Computed values

[r²SCAN+rVV10] Zr3NiN [Cmcm]: unit cell volume (Z = 4) = 320.5 Å³
[DFT-r2SCAN] CaCu5 [P6/mmm]: cell volume V = 88.20 Å³, number of atoms in the cell = 6
[DFT-r2SCAN] CaScCu2Pb2 [P-3m1]: conventional cell volume (6 atoms) = 133.1 Å³
[BEEF-vdW] fluorite-type lanthanum dihydride: unit cell volume = 183.1 Å³, number of formula units Z = 4, volume per atom = 15.26 Å³
[DFT-r2SCAN] CsFeNbSe4 [I-4]: conventional cell volume (14 atoms) = 453.6 Å³, volume per atom = 32.40 Å³
[r²SCAN+rVV10] BaAu2Se2 [I41/amd]: cell volume V = 578.4 Å³, number of formula units Z = 4, volume per atom = 28.92 Å³
[r²SCAN+rVV10] CuPt-ordered GaAlAs2: unit cell volume (hexagonal axes) = 271.9 Å³, number of atoms in the cell = 12
[DFT-r2SCAN] MnAlGe [Amm2]: cell volume V = 193.4 Å³, number of formula units Z = 4, volume per atom = 16.12 Å³
[DFT-HSE06] CsGdO2 [P63/mmc]: cell volume = 152.7 Å³, number of atoms in the cell = 8, volume per atom = 19.09 Å³
[PET-OMat-S (machine-learned potential)] Zn3PdAg [C2/c]: unit-cell volume (20 atoms) = 306.8 Å³
[DFT-PBEsol] Mn2ZrGe2 [I4/mmm]: unit cell volume (Z = 2) = 149.8 Å³
[PET-OMat-S+D3(BJ) (machine-learned potential)] 2H-WSe2 [P63/mmc]: unit cell volume = 120.0 Å³, number of formula units Z = 2
[SevenNet-l3i5 (machine-learned potential)] WCo4Al3 [I4/mmm]: unit cell volume (Z = 2) = 199.2 Å³
[DFT-PBEsol] MnFe [Cmcm]: conventional cell volume (Z = 8) = 161.8 Å³, volume per atom = 10.11 Å³
[PBE+D3(BJ)] TaPtAs2Cl2 [Pm]: cell volume V (6 atoms) = 124.1 Å³, volume per atom = 20.69 Å³
[DFT-r2SCAN] CePdIn4 [Cmcm] (remark: doubtful): unit cell volume (Z = 4) = 570.5 Å³
[OFR2] CdTl2Cl2 [I4/mmm]: unit cell volume = 340.1 Å³, number of formula units Z = 2
[r²SCAN+rVV10] Sc4SnTe3 [I4/mmm]: cell volume = 403.5 Å³, number of atoms in the cell = 16
[DFT-r2SCAN] MnFe6Rh [R-3m]: unit cell volume (hexagonal axes, 24 atoms) = 301.7 Å³
[DFT-PBEsol] Sc5InSb2Te4 [P1]: conventional cell volume = 309.7 Å³, number of formula units Z = 1, volume per atom = 25.81 Å³
[r²SCAN-L] SrCaO4 [C2]: conventional cell volume (12 atoms) = 167.1 Å³, volume per atom = 13.92 Å³
[N12] Ni3CuSn2 [P6/mmm]: conventional cell volume = 94.28 Å³, number of atoms in the cell = 6, volume per atom = 15.71 Å³
[SevenNet-0 (machine-learned potential)] V2TaNbSe8 [C2/m]: cell volume = 503.8 Å³, number of atoms in the cell = 24
[PET-OMat-S (machine-learned potential)] Ba2ZnCd [Imm2]: volume of the unit cell = 285.0 Å³, number of atoms in the cell = 8, volume per atom = 35.63 Å³